Simulation summary

formula; space group; system; functional; electronic heat capacity coefficient γ [mJ/(mol K²)]
CaRuAl₂; P4/mmm, #123; fixed CaRuGa₂ cell; PBEsol+DMFT; 3.608